DFT results

| compound | space group | case | method | result |
|---|---|---|---|---|
| ZrW4Mo5 | P4/mmm | (101) surface, 12.4 Å film | HISS | density of states within about 0.2 eV of the Fermi level 0.458 states/eV per atom |
| baddeleyite (zirconium oxide) | - | complex of hydrogen in an interstitial position and magnesium incorporated on the zirconium sublattice | r2SCAN meta-GGA | metastable transition level above valence band (0/-1) 0.09 eV |